First-principles data

With r2SCAN+U, we obtain for FeAl$_2$VO$_6$ [R3, rhombohedral] a unit-cell volume (hexagonal axes) of 280.2 Å³ and a number of atoms in the cell of 30.